We ran SevenNet-0 (machine-learned potential) on C1 K1 N1 O1 in Pbcm, #57 and found that its unit-cell volume (Z = 4) is 274.4 Å³.